First-principles data

We ran a calculation of effective masses (r²SCAN on HSE06+D3's structure, without spin-orbit coupling) on β-SnS (space group Cmcm, #63) and found that its smallest principal effective mass of holes is 0.04 m_0, its mh* along the heaviest direction is 0.49 m_0, its splitting between the top two valence bands at the VBM is 2.00 eV, its minimum CB to CB+1 separation ΔE_min around the CBM is 2.74 eV and its minimum splitting between the top two valence bands near the VBM is 1.60 eV. When SnS (orthorhombic, Pnma) is measured, the hole mass is 0.95 m_e (density-of-states).
We ran a calculation of effective masses (r²SCAN on HSE06's structure, without spin-orbit coupling) on CaLi4P2 (space group R-3m, #166) and found that its smallest principal effective mass of holes is 0.43 m_0, its mh* along the heaviest direction is 1.78 m_0, its splitting between the top two valence bands at the VBM is 0.00 eV, its minimum CB to CB+1 separation ΔE_min around the CBM is 1.11 eV and its minimum splitting between the top two valence bands near the VBM is 0.00 eV.